Calculated properties

[hybrid DFT (HSE06)] scandium indium sulfide ScInS₃ (P2/m, #10): mean electron mass = 0.44 m_e
[rev-vdW-DF2] In2AlTeSe2 (Cm), -2% biaxial strain in the (001) plane: mean electron mass = 0.12 m_e
[r2SCAN+rVV10] silver tantalum sulfide Ag₃TaS₄ (P4̄3m, #215): mean electron mass = 0.61 m_e
[BEEF-vdW] BiMg₆Ca₃Sb₂As₃ (P31m, #157): mean electron mass = 0.13 m_e
[DFT (r2SCAN)] Bi₆TeO₁₂ (R3̄, #148): mean electron mass = 0.97 m_e
[DFT (r2SCAN)] Mg₃Cd₃S₂Te₄ (Pm, #6): mean electron mass = 0.20 m_e
[DFT (r2SCAN)] tetragonal GaAgS₂, ε_biax = +1.6% in the (100) plane: mean electron mass = 0.17 m_e
[HISS] gold copper fluoride AuCuF₆ (P2₁/c, #14): mean electron mass = 0.60 m_e
[r2SCAN+rVV10] gold sulfide AuS (C2/m, #12): mean electron mass = 0.38 m_e
[DFT (r2SCAN)] manganese aluminum silicide MnAlSi (I4mm, #107): mean electron mass = 1.20 m_e
[AM05] iron bismuth telluride FeBiTe (P2₁/c, #14), with the lattice vectors of FeSbTe (remark: doubtful: the gap is so narrow that the bands may be inverted): mean electron mass = 0.74 m_e
[r2SCAN+rVV10] (NH₄)₃KCu₂Cl₈·4H₂O (P4̄, #81): mean electron mass = 36.00 m_e